Simulation summary

- MgBeSn2P4 (space group I-4): full matrix elements in PBEsol, on HSE06's bands hole mobility calculated with full matrix elements 190 cm²/(V s)